Calculated properties

Compound; Symmetry; Case; Functional; Remark; Result
C₂H₄N₂Se₂; P2₁/c; at 2 GPa; DD-r²SCANH; -; calculated direct band gap 3.337 eV
Ir(111)/Al₂SiO₅(001) (andalusite structure) stack; -; -; r²SCAN+rVV10; -; film–substrate separation 2.02 Å
As4 Ca1 In2 Sr2; C2/m; -; r²SCAN+SOC; The undoped crystal's own electrons and holes change the coefficient by 10 μV/K or more up to 10¹⁸ per cm³ at 600 K and up to 10¹⁹ at 900 K, and the second set's often at heavier doping and lower temperature too. Those values, of which some even have their sign reversed, hang on the gap, and on giving electrons and holes the same relaxation time. r2SCAN usually makes a gap too narrow. HSE06 gives these bands a gap of 0.73 eV; "Seebeck coefficient S of the undoped material in its most conductive direction at 300 K -810 μV K⁻¹; Seebeck coefficient S of the undoped material in its most conductive direction at 600 K -486 μV K⁻¹; Seebeck coefficient S of the undoped material in its most conductive direction at 900 K -373 μV K⁻¹; intrinsic S at T = 300 K along the principal axis with the second-largest σ 171 μV K⁻¹; intrinsic S at T = 600 K along the principal axis with the second-largest σ 173 μV K⁻¹; intrinsic S at T = 900 K along the principal axis with the second-largest σ 190 μV K⁻¹"
La2 Ni1 O6 V1; R3̄; +1% biaxial strain in the (0001) plane, other dimensions held; HSE; not the ground state; net magnetization 0.30 μB/atom
Ba2 Be2 O6 U1; R3̄m; -; r²SCAN+U; -; "absolute difference between majority- and minority-spin VBM energies 2.69 eV; conduction band edge splitting ΔE_c between spin channels 0.30 eV"
gold(III) fluoride; P6₁22; -; r²SCAN+rVV10; -; "first-order pressure coefficient of the electronic gap -76.6 meV/GPa; calculated derivative of the band gap with respect to ln V 2.20 eV; calculated rate of change of the minimum vertical gap with the natural logarithm of volume 1.70 eV; hydrostatic bulk modulus 28.7 GPa"
B2 N1 P1; P4̄m2; -; GFN1-xTB (tight binding); -; "direction-averaged hole mass m_h (harmonic mean) 0.402 m_e; G_Hill 190.8 GPa; VRH Young's modulus 450.6 GPa; stiffness matrix element C11 512.4 GPa; stiffness matrix element C12 48.36 GPa"
Ba2 Ge7 Mg12; P3̄; -; r²SCAN; -; "shear modulus 40.9 GPa; Young's modulus 96.6 GPa; Poisson's ratio ν 0.18; density ρ 3.77 g cm⁻³; hydrostatic bulk modulus 50.6 GPa; universal anisotropic index 0.06"
Ge1 Ho2 O5; P2₁/c; -; r²SCAN; -; cell volume per atom 13.2 Å3/atom
Ga6 S3 Se2 Te1; P3m1; -; rev-vdW-DF2; -; formation energy per atom -0.57 eV/atom
Sr3Ag4Zn4; Immm; -; r²SCAN; metallic, and in good metals electrons carry most of the heat; "Pugh's ratio B/G 3.11; longitudinal sound velocity 3.36 km/s; v_t 1.59 km/s; mean sound velocity v_m 1.79 km/s; characteristic Debye temperature Θ 185 K; amorphous limit of the lattice thermal conductivity 0.44 W m-1 K-1"
Mn1 O6 Sr1 Te1; P312; at 600 K; r²SCAN+U; -; "median speed of heat-carrying phonons along the highest-κ direction 2.4 km/s; median lifetime of heat-carrying phonons along the direction of highest thermal conductivity 5.5 ps"
La3 N6 Ti2; -; (101)-oriented slab, about 8 Å thick (on the ordered crystal's own axes), with V for the outermost Ti; HSE; -; ionisation energy 4.57 eV
Sc3Hf2B4N3; P63/mmc; (10-18) surface; r²SCAN; -; surface energy per unit area 2.57 J/m2
Ag5 F8 In1; C2/m; conduction electrons; r²SCAN+SOC; The undoped crystal's own electrons and holes change the coefficient by 10 μV/K or more up to 10¹⁸ per cm³ at 900 K, and the second set's often at heavier doping and lower temperature too. Those values hang on the gap, and on giving electrons and holes the same relaxation time. r2SCAN usually makes a gap too narrow. HSE06 gives these bands a gap of 2.23 eV; "maximum power factor divided by relaxation time at 300 K 3.0 ×10¹⁰ W/(m K² s); maximum power factor divided by relaxation time at 600 K 8.3 ×10¹⁰ W/(m K² s); maximum power factor divided by relaxation time at 900 K 15 ×10¹⁰ W/(m K² s)"
clinopyroxene CaMgGe₂O₆; -; hole transport; HSE06+SOC; -; "Seebeck coefficient at 300 K and a carrier concentration of 1e+18 cm⁻³ 673 μV K⁻¹; Seebeck coefficient at 300 K and a carrier concentration of 1e+19 cm⁻³ 475 μV K⁻¹; Seebeck coefficient at 300 K and a carrier concentration of 1e+20 cm⁻³ 281 μV K⁻¹; Seebeck coefficient at 300 K and a carrier concentration of 1e+21 cm⁻³ 115 μV K⁻¹"
Al1 Pt9 Y2; Cmmm; -; r²SCAN; -; "CIELAB lightness 83; a* coordinate in CIELAB color space -1; b* 4; chroma (C*_ab) 5"
Bi3 Np1 Se8 Tl3; R3̄m; -; r²SCAN+rVV10; -; "cohesive energy (E_coh) 3.45 eV/atom; density ρ 7.53 g cm⁻³"
F4 Hg1 Li1 Tl1; P2₁/m; -; r²SCAN+rVV10; -; "ΔE_hull 62 meV atom⁻¹; cohesive energy (E_coh) 3.31 eV/atom; density ρ 7.63 g cm⁻³; formation energy per atom including spin-orbit coupling -2.090 eV/atom"
AlInP₂(100) [zincblende (110)] with a TiSi₂(111) [Fddd] overlayer; -; -; r²SCAN+rVV10; this method failed a lab check: work of separation; interfacial work of separation 1.23 J/m2
Cu1 Nb3 Pd1; I4mm; -; r²SCAN; -; formation energy per atom -0.14 eV/atom
O8 Pd1 S2; C2/m; -; r²SCAN+rVV10; -; valence-band separation E_v1 − E_v2 0.28 eV
Bi1 In1 Sc6; P4/mmm; -; r²SCAN; -; "unscreened free-carrier plasma energy ħω_p 2.57 eV; lowest bare plasma energy over all polarisations 2.44 eV; energy of the lowest plasmon mode 13.57 eV; solar absorptivity of the opaque material 50 %; fraction of daylight transmitted by a 10-nm-thick film 35 %; bandwidth of hyperbolic dispersion 0.00 eV"
As3 Ga5 S3; Pmm2; -; HSE; -; calculated electronic band gap 1.71 eV